Computed values

crystal & space group & functional & remark & magnetic moment [μB per formula unit] \\
\hline
FeTe2O5Br & P21/c & PBEsol & in its own antiferromagnetic order & 0.00 \\
CoPd3Se4 & P42/m & r2SCAN & - & 0.00 \\
Rb$_2$Li$_2$ZrTe$_4$ & C2/m & r2SCAN & - & 0.00 \\
ZnGa$_2$GeN$_4$ & I-42m & r²SCANh & - & 0.00 \\
TaTiO$_4$ & Cmmm & PBE & - & 0.7 \\
CoNi$_4$ & I4/m & LDA & - & 3.98 \\
Ti$_2$ZrMoSe$_6$S$_2$ & C2 & r²SCAN+rVV10 & another spin order may be lower & 2.10 \\
Li$_4$Fe$_3$Cr$_3$Nb$_2$O$_{16}$ & Cm & r²SCAN+U & the magnetic order is undecided & 8.00 \\
DyRhGe & Pnma & r2SCAN & 4f moments left out & 0.00 \\
FeRu$_2$Pd & P-6m2 & r2SCAN & - & 0.00 \\
Heusler TiCo$_2$Sn & Fm-3m & SOGGA & - & 1.99 \\
Fe$_3$F$_8$·2H$_2$O & P-1 & r²SCAN+U & - & 4.00 \\
LaCe$_2$In$_2$ & Imm2 & r2SCAN & another spin order may be lower & 1.91 \\
K$_{10}$Zn$_4$Ge$_4$Se$_3$S$_{14}$ & R3m & HSE06 & - & 0.00 \\
Cu$_2$VO$_5$ & P2$_1$/c & r²SCAN+U+rVV10 & - & 0.00 \\
VCo$_2$Sn$_3$ & Cmmm & rMS-RPBEl & another spin order may be lower & 4.69 \\
LiUO$_3$Cl & Imma & r²SCAN+rVV10 & - & 0.00 \\
Nb$_{11}$Ga$_4$ & P2/m & PBEsol & - & 0.00 \\
K3MoF6 & Fm-3m & PBEsol & - & 3.0 \\
TaGe$_2$ & P6$_2$22 & r2SCAN & - & 0.00 \\
CuMgInTe3 & Cm & r²SCAN+rVV10 & - & 0.00 \\
Ni3Cu13 & Amm2 & r2SCAN & - & 0.00 \\
LiCrVF$_6$ & R3 & PBE & - & 6.00 \\
antifluorite K$_2$ReCl$_6$ & Fm-3m & PBEsol+SOC & not the ground state & 2.88 \\